Computed values

Within DFT-r2SCAN, YSc3Fe (No. 221) is found to have a mean-field ordering temperature of 193 K and a Weiss temperature θ_W of 193 K.